Simulation summary

r²SCAN run on CoNi₄Ir (space group P1̄) finished: Co 3d PDOS per atom integrated over occupied states = 7.7, centroid of the occupied Co 3d PDOS (E_F = 0) = -3.04 eV, Ni 3d PDOS per atom integrated over occupied states = 8.8, centroid of the occupied Ni 3d PDOS (E_F = 0) = -2.35 eV, Ir 5d PDOS per atom integrated over occupied states = 8.1, centroid of the occupied Ir 5d PDOS (E_F = 0) = -3.67 eV
r2SCAN with the coupling to phonons run on L12 scandium trialuminide, spin-orbit: if heavy finished: linear specific heat coefficient γ_el (r2SCAN, incl. any SOC correction) = 3.30 mJ/(mol K²)
r2SCAN+rVV10 run on Na6ZnTe4 (space group P63mc) finished: calculated E_g^dir = 2.04 eV, bandgap calculated with spin–orbit coupling (SOC) = 1.87 eV
r²SCAN run on SiO₂–CaIn interface (remark: a learned potential made the glass) finished: metal gate effective work function = 2.996 eV, metal work function after separation from the dielectric = 2.657 eV